{"formula": "Ra₂ZnReO₆", "sg": "Fm-3m", "xc": "r²SCAN", "unit-cell volume (Z = 4) [Å³]": 555.6}
{"formula": "CdIn₂GeO₆", "sg": "P-6m2", "xc": "PBEsol", "cell volume V [Å³]": 130.0, "number of formula units Z": 1, "volume per atom [Å³]": 13.00}